DFT results

## YTe (P-6m2)
r2SCAN+rVV10 results
VLT (10 nm film): 47 %
hyperbolic bandwidth: 0.00 eV
⟨ε2^inter⟩ (800–2500 nm): 2.4

## Na2SeO3 (P21/c)
DFT-r2SCAN results
energy above the hull (EAH): 0.0 meV atom⁻¹
cohesive energy of the solid: 3.77 eV/atom
D_calc: 3.49 g/cm³
lab value: density = 3.4 g/cm³ (monoclinic)

## Ni3Ge0.5Fe0.5 (Pm-3m), random-alloy phase
DFT-r2SCAN results
heat of mixing: 19.1 meV atom⁻¹
mixing enthalpy interaction parameter: 0.305 eV per shared site
net spin magnetization: 0.77 μB per atom
D_calc: 9.10 g/cm³
volume expansion relative to Vegard's rule: 0.3 %

## AgMnSbO4F2 (P2_1/c)
r2SCAN+U+rVV10 results
enthalpy of formation: -1.7 eV/atom

## GaAl3 (Pm-3m), spin-orbit: if heavy
r2SCAN with the coupling to phonons results
linear specific heat coefficient γel (r2SCAN, incl. any SOC correction): 5.37 mJ/(mol K²)

## BaCoAl6 (P4/mmm)
DFT-r2SCAN results
interband contribution to ε2 at 0.5 eV: 67
interband contribution to ε2 at 0.75 eV: 47
interband contribution to ε2 at 1 eV: 29
interband contribution to ε2 at 1.25 eV: 15
interband contribution to ε2 at 1.5 eV: 11
interband contribution to ε2 at 2 eV: 21

## WVN (C2/m)
BLYP results
remark: doubtful: it includes the strain energy of another functional's geometry
enthalpy of formation: -0.4 eV/atom

## Cd7ZnTe8 (F-43m)
r2SCAN+rVV10 results
shear modulus: 15 GPa
modulus of elasticity in tension: 39 GPa

## Rb2Sc2F4BrCl3 (I4mm)
DFT-r2SCAN results
static dielectric constant: 7

## monoclinic ZrO2 (P2_1/c), nearest-neighbor Ta(Zr)–O(i) pair
DFT-r2SCAN results
remark: Ta_Zr–O_i(-2) is lower with its parts further apart
binding energy Eb (positive if bound) for (Ta(Zr)-O(i))⁻² from Ta(Zr)⁰ + O(i)⁻²: 0.18 eV

## V2MoCo9 (P-3m1)
r2SCAN+rVV10 results
atomic volume: 11 Å³ per atom

## La2Ni3PtSb4 (P-4m2)
DFT-r2SCAN results
bare intraband plasma frequency ħω_p: 3.70 eV
lowest principal unscreened plasma frequency: 3.12 eV
energy of the lowest plasmon mode: 14.79 eV
total solar absorptance of an opaque surface: 46 %
VLT (10 nm film): 30 %
hyperbolic bandwidth: 0.00 eV

## CaMn2AsN (Cmcm)
DFT-r2SCAN results
calculated change in the smallest direct energy gap per unit volumetric strain: 4.39 eV
d ln μ/d ln V of the magnetic moment μ: 0.75
incompressibility K: 72.6 GPa

## VRu (Imma)
MS2 results
remark: doubtful: it includes the strain energy of another functional's geometry
energy relative to the CsCl-type phase: 0.73 meV atom⁻¹

## BaRuAuP (P4/nmm)
DFT-r2SCAN results
spectral reflectance R(λ) at 450 nm: 32 %
spectral reflectance R(λ) at 550 nm: 41 %
spectral reflectance R(λ) at 633 nm: 47 %
spectral reflectance R(λ) at 650 nm: 46 %

## Pt(001) on TeO2(101) (paratellurite structure)
r2SCAN+rVV10 results
interfacial separation: 2.03 Å

## Ba3Pd4In4 (Immm)
DFT-r2SCAN results
real relative permittivity (n² − k²) at 633 nm: -2.8
ε2 at 633 nm: 15

## In6As5Sb (Pmm2)
DFT-PBEsol results
G_VRH: 24.98 GPa
E_VRH: 64.76 GPa
ν_VRH: 0.296
Vickers hardness (empirical model): 3.771 GPa
longitudinal sound speed in the polycrystalline material: 3.921 km s⁻¹
polycrystalline shear wave velocity: 2.109 km s⁻¹

## AuAsO3 (C2/m)
DFT-HSE06 results
calculated Eg: 0.3 eV

## C16H19NO3S (P1)
r2SCAN+rVV10 results
atomic volume: 9 Å³ per atom

## Ca3ZnGa2 (Cmmm)
DFT-r2SCAN results
hyperbolic bandwidth: 0.00 eV
⟨ε2^inter⟩ (800–2500 nm): 12

## Ni5Cd (P4/mmm)
PET-OMat-S (machine-learned potential) results
softest optical mode frequency at q = 0 (negative if unstable): 90.80 cm^-1

## Hg2AsO3 (P-31m)
r2SCAN with independent particles and HSE06's gap results
polarization anisotropy of the absorption onset: 1.07 eV
electronic contribution to the relative permittivity at the independent-particle level: 5.17
maximum theoretical power conversion efficiency (PCE) of a solar absorber layer 500 nm thick: 17.4 %

## HfPdAgSn (F-43m)
DFT-HSE06 results
softest optical mode frequency at q = 0 (negative if unstable): 95.65 cm^-1

## cubic NiMnSb(110)/cubic Cu3NbSe4(110) stack
r2SCAN+rVV10 results
remark: this method failed a lab check: work of separation
work of separation per unit area: 1.06 J/m²

## bixbyite In2O3 (Ia-3), Mg on In's site next to N on O's site
DFT-r2SCAN results
remark: the host may rearrange around Mg_In–N_O(+4)
binding energy Eb (positive if bound) for (Mg(In)-N(O))⁺⁴ from Mg(In)⁰ + N(O)⁺⁴: 2.11 eV

## Sn5Ge7 (Cm), Si substituting for Ge (site 2 of 7), 7.14% Si
DFT-r2SCAN results
average DOS within approximately ±0.4 eV of the Fermi level: 0.067 states/eV per atom

## SrZn2As2 (P-3m1), (10-11) slab
RPBE results
hydrogen adsorption energy calculated with the RPBE functional: 1.05 eV

## BaCaAgAu (Amm2)
DFT-r2SCAN results
DOS(EF) (with SOC): 0.64 per eV per atom

## C17H15BrO3S (P-1)
r2SCAN+rVV10 results
C 2p orbital occupancy per atom: 2.8
mean energy of the filled carbon 2p states measured from the valence band edge: -4.77 eV
H 1s orbital occupancy per atom: 0.7
mean energy of the filled hydrogen 1s states measured from the valence band edge: -5.27 eV
O 2p orbital occupancy per atom: 4.6
mean energy of the filled oxygen 2p states measured from the valence band edge: -4.14 eV

## Ca4InSnN2 (Amm2)
DFT-r2SCAN results
bare intraband plasma frequency ħω_p: 3.29 eV
lowest principal unscreened plasma frequency: 0.29 eV
energy of the lowest plasmon mode: 11.50 eV
total solar absorptance of an opaque surface: 51 %
VLT (10 nm film): 40 %
hyperbolic bandwidth: 1.73 eV

## In2Al5As4P3 (R3m)
DFT-HSE06 results
calculated smallest direct gap: 1.807 eV